First-principles data

HfNb3S6 (P6_322) was studied in r2SCAN, where its sizes of spin moments (with spin-orbit coupling, Hf) equals 0.27 μB and its net spin moment (with spin-orbit coupling) equals 0.91 μB per formula unit.
Within r2SCAN, CrSb2O2Se3 (I4/mmm) is found to have a sizes of spin moments (with spin-orbit coupling, Cr) of 2.99 μB.
MgO6SbSr2 (Fm-3m) was studied in r2SCAN, where its sizes of spin moments (with spin-orbit coupling, O) equals 0.16 μB and its net spin moment (with spin-orbit coupling) equals 1.00 μB per formula unit.
CoIr2 (C2/m) was studied in r2SCAN, where its sizes of spin moments (with spin-orbit coupling, Co) equals 2.03 μB and its sizes of spin moments (with spin-orbit coupling, Ir) equals 0.29 μB.
Cs6HgBr5 (C2/m) was studied in r2SCAN+rVV10, where its sizes of spin moments (with spin-orbit coupling, Hg) equals 0.22 μB.
Cs2O8Pa3 (C2/m) was studied in r2SCAN, where its sizes of spin moments (with spin-orbit coupling, Pa) equals 0.21 μB and its net spin moment (with spin-orbit coupling) equals 0.85 μB per formula unit.
Within r2SCAN+U, Bi2CuPtO6 (P21/c) is found to have a sizes of spin moments (with spin-orbit coupling, Cu) of 0.64 μB.
K4Np3S8Ti (R-3m) was studied in r2SCAN+rVV10, where its sizes of spin moments (with spin-orbit coupling, Np) equals 3.41 μB, its sizes of spin moments (with spin-orbit coupling, Ti) equals 1.09 μB and its net spin moment (with spin-orbit coupling) equals 12.62 μB per formula unit.
Within r2SCAN, K2O9PaSi3 (P6_3/m) is found to have a sizes of spin moments (with spin-orbit coupling, Pa) of 0.75 μB.
Ba2O4U (Pbam) was studied in r2SCAN+U, where its sizes of spin moments (with spin-orbit coupling, U) equals 1.51 μB.
Ag2S3U (C2/m) was studied in r2SCAN, where its sizes of spin moments (with spin-orbit coupling, U) equals 1.81 μB and its net spin moment (with spin-orbit coupling) equals 1.90 μB per formula unit.
Ti2CoIr2CuGa2 (P-4m2) was studied in r2SCAN, where its sizes of spin moments (with spin-orbit coupling, Co) equals 1.58 μB.